{"formula": "monoclinic Hg₈Zn₇NiO₁₆ (mercury zinc nickel oxide)", "sg": "C2/m, No. 12", "xc": "r2SCANh", "remark": "the magnetic order is undecided", "magnetic moment [μB per formula unit]": 2.00}